First-principles data

SrThO3 in R3c / DFT-r2SCAN / volume of the conventional unit cell (hexagonal axes, 30 atoms) 520.5 Å³
orthorhombic WNb intermetallic in Cmmm / DFT-PBE / unit cell volume 67.73 Å³ / number of formula units Z 2
monoclinic BeCu2PbSe4 (beryllium copper lead selenide) in C2 / DFT-PBEsol / cell volume (16 atoms) 349.8 Å³
Na3Mn2USe6 in C2/m / DFT-r2SCAN / cell volume 561.8 Å³ / number of atoms in the cell 24
monoclinic Co6O7 (cobalt oxide) in C2/m / r2SCAN+U+rVV10 / cell volume 265.5 Å³ / number of atoms in the cell 26
trigonal TaNb3C2N2 in P3m1 / DFT-HSE06 / unit cell volume 87.98 Å³ / number of formula units Z 1 / volume per atom 11.00 Å³
hexagonal LiSrBi intermetallic in P63/mmc / DFT-PBE / conventional cell volume 179.5 Å³ / number of atoms in the cell 6 / volume per atom 29.91 Å³
rhombohedral VRu3Te6 (vanadium ruthenium telluride) in R-3 / BEEF-vdW / unit cell volume (hexagonal axes, 30 atoms) 694.6 Å³